Simulation summary

compound	symmetry	theory	remark	total magnetic moment per formula unit [μB]
Sc3CoP2	Pnma	r²SCAN	-	0.00
Y3AsSe2	Immm	r²SCAN+rVV10	-	0.00
WFeRhPt	I-4m2	r²SCAN	-	2.59
Al3BS6	Pmn21	r²SCAN	-	0.00
BaPdS2	Cmcm	r²SCAN	-	0.00
Co3RuSi4	R3	GGA-PBEsol	other calculations of this phase find no net moment	0.82
K14TlY10Sc5S30	C2/m	r²SCAN	-	0.00
Li3Nb7O19	P63/m	r²SCANh	-	0.00
YHF2	Pnma	r²SCAN	-	0.00
Ba5Bi3O	I4/mcm	r²SCAN+rVV10	-	0.00
Y3Fe2Hg	P4/mmm	DFT-LDA	not the ground state	2.05
CaPtAl4Si2	P-3m1	r²SCAN	-	0.00
PbNiF6	R-3	HSE	-	0.00
Cu2MnSiS4	I-42m	WC	other calculations of this phase find no net moment	5.00
CdMnTe2	R-3m	GGA-PBE	-	0.00
YPt	Pm-3m	r²SCAN	-	0.00